With DFT (r2SCAN), we obtain for V4Mo5 [C2/m] a states at the Fermi level of 0.57 per eV per atom. Calculations on SrMgCu2Zn2 [P-3m1] with DFT (r2SCAN) yield a bulk modulus of 58 GPa.